Computed values

Q: What does DFT-LDA give for Al2AsBi (R3m)?
A: The unit cell volume (hexagonal axes) is 319.5 Å³, the number of atoms in the cell is 12 and the volume per atom is 26.62 Å³.

Task: estimate the DFT (PBEsol) result for ordered In2.5Ga0.5Te2 (C2/m, #12).
Answer: cell volume 574.9 Å³ and number of atoms in the cell 20

Task: estimate the HISS result for LaAg2In (Fm-3m).
Answer: conventional cell volume (Z = 4) 377.0 Å³

Q: What does PET-OMat-S (machine-learned potential) give for ordered Sn0.25Si0.75 (Cm, #8)?
A: The unit cell volume is 624.2 Å³ and the number of atoms in the cell is 24.

Task: estimate the DFT (PBEsol) result for La4O4SSe (P2/m).
Answer: conventional cell volume 196.6 Å³ and number of atoms in the cell 10

Q: What does DFT (PBEsol) give for pyrochlore Sc2Si2O7?
A: The conventional cell volume is 802.1 Å³, the number of atoms in the cell is 88 and the volume per atom is 9.115 Å³.

Task: estimate the DFT (PBEsol) result for Au2SrGe2 (I4/mmm, #139).
Answer: volume of the unit cell (10 atoms) 216.5 Å³ and volume per atom 21.65 Å³

Task: estimate the DFT (PBEsol) result for PbCs2F2Br4 (I4/mmm, #139).
Answer: conventional cell volume 593.4 Å³, number of atoms in the cell 18 and volume per atom 32.97 Å³

Task: estimate the PET-OMAD-S (machine-learned potential) result for ZnHg6SeTe6 (R3m, #160).
Answer: conventional cell volume (hexagonal axes) 1380 Å³ and number of formula units Z 3

Task: estimate the DFT (r2SCAN) result for La2O (P4/mmm).
Answer: unit cell volume 69.24 Å³, number of formula units Z 1 and volume per atom 23.08 Å³

Task: estimate the PET-OMat-S (machine-learned potential) result for CoSi (P6_3/mmc, #194).
Answer: unit-cell volume 59.56 Å³, number of atoms in the cell 4 and volume per atom 14.89 Å³

Task: estimate the DFT (r2SCAN) result for AlPdLaSi2 (I-4m2, #119).
Answer: unit cell volume 183.6 Å³ and number of atoms in the cell 10

Task: estimate the DFT (PBEsol) result for Zn2Sn3SeSTe3 (Cm, #8).
Answer: conventional cell volume (20 atoms) 574.2 Å³ and volume per atom 28.71 Å³

Task: estimate the PET-MAD-S 1.6 (machine-learned potential) result for Cu5Au4Pt (P4/mmm, #123).
Answer: conventional cell volume 144.2 Å³ and number of formula units Z 1

Q: What does PBE+U give for Zn5Eu2Sb (Cmcm, #63)?
A: The cell volume is 717.8 Å³ and the number of atoms in the cell is 32.

Q: What does DFT (r2SCAN) give for KRb2AsO4 (I-42m, #121)?
A: The volume of the unit cell is 329.1 Å³ and the number of atoms in the cell is 16.

Q: What does CHGNet 0.3.0 (machine-learned potential) give for HfTe2 (Fd-3m, #227)?
A: The unit cell volume (48 atoms) is 1599 Å³ and the volume per atom is 33.32 Å³.

Task: estimate the SCAN result for IrO2 (P4_2/mnm, #136).
Answer: unit-cell volume 63.56 Å³ and number of formula units Z 2

Task: estimate the PET-OMat-S (machine-learned potential) result for Ti2AgLi3Cs4Te8 (C2, #5).
Answer: volume of the conventional unit cell (36 atoms) 1361 Å³ and volume per atom 37.82 Å³

Task: estimate the r2SCAN+rVV10 result for NbInNd2O7 (Imma, #74).
Answer: conventional cell volume 597.5 Å³ and number of atoms in the cell 44

Task: estimate the Stillinger-Weber (force field) result for Cd2SeTe (P3m1, #156).
Answer: volume of the conventional unit cell 122.9 Å³ and number of formula units Z 1

Task: estimate the r2SCAN+D4 result for pilsenite (Bi4Te3).
Answer: unit cell volume (hexagonal axes) 734.4 Å³ and number of atoms in the cell 21

Q: What does DFT (r2SCAN) give for Pd5Ti3 (P4/mmm, #123)?
A: The unit-cell volume (Z = 1) is 122.8 Å³.

Task: estimate the DFT (PBEsol) result for Cd2MgSe3 (C2/m, #12).
Answer: unit cell volume (Z = 4) 520.3 Å³ and volume per atom 21.68 Å³

Q: What does DFT (r2SCAN) give for Re3TcC2 (Pmn21)?
A: The unit cell volume (Z = 2) is 137.4 Å³ and the volume per atom is 11.45 Å³.

Q: What does DFT (PBE) give for B1 AlN?
A: The conventional cell volume is 68.09 Å³ and the number of formula units Z is 4.

Q: What does hybrid DFT (HSE06) give for Rh3InSrBaO8 (R3m, #160)?
A: The conventional cell volume (hexagonal axes, 42 atoms) is 613.4 Å³.

Task: estimate the DFT (PBEsol) result for Co3Au3Ag2 (Pm).
Answer: cell volume (8 atoms) 118.2 Å³

Task: estimate the DFT (PBEsol) result for Cu2AgSn (Fm-3m).
Answer: conventional cell volume (16 atoms) 244.8 Å³ and volume per atom 15.30 Å³

Q: What does DFT (PBEsol) give for PdPt4La (P6/mmm, #191)?
A: The conventional cell volume is 218.2 Å³ and the number of atoms in the cell is 12.

Task: estimate the DFT (PBE) result for BiCaCsF6 (P2_1/m, #11).
Answer: unit cell volume 320.4 Å³ and number of formula units Z 2

Q: What does r2SCAN+rVV10 give for Sn4Zr5 (P6_3/mcm, #193)?
A: The cell volume is 397.8 Å³ and the number of formula units Z is 2.